Computed values

Cr2 In1 O12 Sc3 [Amm2, #38] | PBEsol | volume of the unit cell: 419.5 Å³ | number of atoms in the cell: 36 | volume per atom: 11.65 Å³
In1 S1 Sc2 [R$\bar{3}$m, #166] | r2SCAN | unit-cell volume (hexagonal axes): 250.4 Å³ | number of atoms in the cell: 12 | volume per atom: 20.87 Å³
Hg2 Mg2 S5 Zn1 [R3m, #160] | HSE06 | volume of the conventional unit cell (hexagonal axes): 702.7 Å³ | number of atoms in the cell: 30 | volume per atom: 23.42 Å³
Ca1 Ni2 P2 [I4/mmm, #139] | PET-OMAD-S (machine-learned potential) | unit cell volume: 138.3 Å³ | number of formula units Z: 2
Mg1 Mn4 Te5 [I$\bar{4}$, #82] | r²SCAN+rVV10 | unit-cell volume (Z = 2): 628.6 Å³
Bi4As4O11S [P-1] | r²SCAN+D4 | cell volume: 644.8 Å³ | number of formula units Z: 2
Ge [Cmcm] | PBEsol | unit cell volume: 590.8 Å³ | number of atoms in the cell: 24
Ca5 P2 [C2/c, #15] | r²SCAN+rVV10 | volume of the conventional unit cell (Z = 4): 792.4 Å³ | volume per atom: 28.30 Å³